Mn2Zn5Ga (Pbam) | PBEsol+DMFT | largest long-lived d-shell local moment in the paramagnetic state: 2.239 μ_B | instantaneous d-shell moment (maximum over sites): 2.723 μ_B
LaFe₃IrSb₁₂ (R3̄), temperature: 300 | Boltzmann equation in PET-MAD, on a structure that the potential relaxed and DFT didn't | relative coherence contribution to the lattice thermal conductivity at 300 K (BTE, machine-learned potential): 11.00 % | 4ph share of the total scattering rate of heat-carrying phonons at 300 K (phonon BTE with an ML potential): 11.0 % | phonon MFP at 50% of cumulative κ_L at 300 K from the Boltzmann transport equation with an MLIP: 12.1 nm | a-axis lattice thermal conductivity at 300 K (BTE, machine-learned potential): 1.56 W/(m·K) | lattice thermal conductivity κ_b at 300 K from BTE calculations with an ML potential: 1.56 W/(m·K) | lattice thermal conductivity κ_L in the c direction at 300 K from the phonon BTE with a machine learning interatomic potential: 1.91 W/(m·K)
ordered Sr₀.₂Ca₀.₈Mg (P4/mmm) | r2SCAN | D(E_F): 0.79 per eV per atom
Ca₆Ni₅O₁₅ (P2₁) | r²SCAN+U | formation energy per atom: -2.00 eV/atom
TaVRuAl (F4̄3m) | r2SCAN | theoretical E_g (with SOC): 0.00 eV
WTa₂Al₈ (C2/m) | r²SCAN+rVV10 | electronic density of states near the Fermi level (within about 0.4 eV): 0.359 states/eV per atom
La₆YS₈ (Fm3̄m) | r²SCAN+rVV10 | bare plasma frequency ω_pl: 3.55 eV | Fermi-surface rms average of v_F: 5.83 ×10⁵ m/s | resistivity–mean free path product (ρλ): 24.7 ×10⁻¹⁶ Ω m²
Sr₄Ge₅Si₂ (P2/m) | r2SCAN | D(E_F): 0.44 per eV per atom
As (Cmce) | HSE06+SOC | number density of carriers of each sign without doping at 300 K: 2.5e+16 cm⁻³ | number density of carriers of each sign without doping at 600 K: 1.1e+18 cm⁻³ | number density of carriers of each sign without doping at 900 K: 5.5e+18 cm⁻³
CsBePuSe3 (P21/m) | r²SCAN+rVV10 shifted to the HSE06 gap | n_∞: 2.19 | ε_∞: 4.79 | n at 589 nm: 2.41 | zero-frequency electronic birefringence Δn(0): 0.227 | Δn(589 nm): 0.499 | photon energy hν at the 1 per micron onset of direct absorption: 2.16 eV
LaInCl4 (Pnma) | r²SCAN+rVV10 | energy above the ground-state hull: 3 meV atom⁻¹ | cohesive energy E_c: 4.27 eV/atom | ρ_calc: 4.12 g/cm3
AgSb₅O₁₃ (Cmcm), T = 300 K | r2SCAN | median mean free path of heat carriers: 8.4 nm | median group velocity of heat-carrying phonons: 2.3 km s⁻¹ | median lifetime of the phonons responsible for heat conduction: 3.4 ps
Li₄FeNbTe₂O₁₂ (P1) | r²SCAN+U | absolute value of the spin moment μ_S at the Fe site (SOC included): 3.97 μ_B
Sb (0001) bonded to litharge-type SnO (001) | r²SCAN+rVV10 | vertical distance across the interface: 3.08 angstrom
Cu₂ZnMnTe₄ (I4̄2m) | r²SCAN+rVV10 | C11: 60.1 GPa | C12: 50.2 GPa | C13: 48.5 GPa | C33: 61.8 GPa | C44: 14.3 GPa | C66: 13.5 GPa
Ba₃Pt₂In₃ (Cmcm) | r2SCAN | Fermi-level DOS including spin-orbit effects: 0.68 per eV per atom